Computed values

Q: What does GGA-PBEsol give for ZrTaGa4Al6 [I-42m]?
A: The unit cell volume is 410.6 Å³ and the number of formula units Z is 2.

Task: estimate the HSE06 hybrid DFT result for cubic inverse perovskite Ca3GeO.
Answer: conventional cell volume 105.3 Å³, number of formula units Z 1 and volume per atom 21.06 Å³

Task: estimate the r²SCAN+rVV10 result for AgNb2Te4 [Pm].
Answer: volume of the conventional unit cell 181.2 Å³ and number of atoms in the cell 7

Task: estimate the r2SCAN meta-GGA result for Zr3SeS [Cmcm].
Answer: unit cell volume (20 atoms) 420.0 Å³

Q: What does MACE-MPA-0 (machine-learned potential) give for Ge7Sn [Cm]?
A: The conventional cell volume is 397.7 Å³ and the number of formula units Z is 2.

Q: What does GGA-PBEsol give for BaLaPd2Ga2 [P-3m1]?
A: The unit-cell volume is 143.1 Å³, the number of formula units Z is 1 and the volume per atom is 23.85 Å³.

Q: What does SevenNet-0 (machine-learned potential) give for Cr2WPt [Ama2]?
A: The conventional cell volume (16 atoms) is 224.5 Å³.

Q: What does GGA-PBE give for GeNbCSn [Pmm2]?
A: The cell volume is 79.85 Å³, the number of formula units Z is 1 and the volume per atom is 19.96 Å³.

Q: What does DFT-LDA give for Sn3MoO8 [Immm]?
A: The volume of the conventional unit cell (24 atoms) is 289.0 Å³.

Q: What does GGA-PBEsol give for PtCo2NiGe2 [Pmm2]?
A: The unit-cell volume (6 atoms) is 76.24 Å³.

Q: What does GGA-PBEsol give for YAgPb2S4 [P2/m]?
A: The cell volume is 184.0 Å³, the number of formula units Z is 1 and the volume per atom is 22.99 Å³.

Q: What does GGA-PBEsol give for Hf2Fe7 [C2/m]?
A: The volume of the unit cell is 231.7 Å³ and the number of atoms in the cell is 18.

Q: What does r2SCAN meta-GGA give for SnGe2Si4C3 [Cm]?
A: The unit cell volume (Z = 2) is 293.3 Å³ and the volume per atom is 14.66 Å³.

Q: What does PET-MAD-S 1.6 (machine-learned potential) give for Ca2CdAsSb [Cmc21]?
A: The volume of the conventional unit cell (Z = 4) is 555.5 Å³.

Task: estimate the r2SCAN meta-GGA result for MgNi2Al [Fm-3m].
Answer: unit cell volume 200.7 Å³ and number of atoms in the cell 16

Q: What does DFT-LDA give for 1T-zirconium(IV) telluride [P-3m1]?
A: The unit cell volume (Z = 1) is 81.93 Å³ and the volume per atom is 27.31 Å³.

Task: estimate the r²SCAN+rVV10 result for CsRbHfO3 [Cmcm].
Answer: unit-cell volume (24 atoms) 502.8 Å³

Task: estimate the PET-OMat (a learned potential that was trained on PBE), at its own relaxed structure and not DFT's result for PdGa [P213].
Answer: conventional cell volume (8 atoms) 122.1 Å³

Q: What does GGA-PBEsol give for PbGeSiN4 [I212121]?
A: The unit-cell volume (Z = 4) is 345.6 Å³.

Task: estimate the BLYP result for VCr [Pm-3m].
Answer: unit cell volume 25.47 Å³ and number of atoms in the cell 2

Task: estimate the revPBE result for TiNbRu2Al4 [P-4m2].
Answer: cell volume 122.1 Å³, number of atoms in the cell 8 and volume per atom 15.27 Å³

Task: estimate the r²SCAN+rVV10 result for Cd3Zn2Te5 [R3m].
Answer: volume of the conventional unit cell (hexagonal axes, 30 atoms) 958.3 Å³ and volume per atom 31.94 Å³

Task: estimate the optB88-vdW result for Ga13CN [R3m].
Answer: unit-cell volume (hexagonal axes, 45 atoms) 914.1 Å³

Q: What does r2SCAN meta-GGA give for Sc15Ta16SbO64 [C2]?
A: The unit cell volume (192 atoms) is 2252 Å³.

Q: What does r²SCAN+U+rVV10 give for ScV2O6 [Cm]?
A: The volume of the unit cell (Z = 2) is 231.1 Å³ and the volume per atom is 12.84 Å³.

Task: estimate the HSE06 hybrid DFT result for HfTi4W5 [P4/mmm].
Answer: volume of the unit cell 163.7 Å³, number of formula units Z 1 and volume per atom 16.37 Å³

Q: What does r2SCAN meta-GGA give for LiAg2GaF6 [P21/c]?
A: The unit cell volume is 232.4 Å³ and the number of formula units Z is 2.

Q: What does r²SCAN+rVV10 give for K2TlSb [Fm-3m]?
A: The unit cell volume (16 atoms) is 547.2 Å³.

Q: What does GGA-PBEsol give for Ir2GeSi2 [I4/mmm]?
A: The volume of the unit cell is 158.1 Å³ and the number of formula units Z is 2.

Q: What does r2SCAN meta-GGA give for monoclinic AlNbO4 [C2/m]?
A: The unit cell volume (24 atoms) is 282.2 Å³.

Q: What does PET-OMat-S (machine-learned potential) give for ScTiCu2 [P4/mmm]?
A: The unit cell volume (Z = 1) is 63.48 Å³ and the volume per atom is 15.87 Å³.

Task: estimate the SevenNet-0 (machine-learned potential) result for Mg2ZrCu4Ge [P4/mmm].
Answer: unit cell volume 125.0 Å³ and number of atoms in the cell 8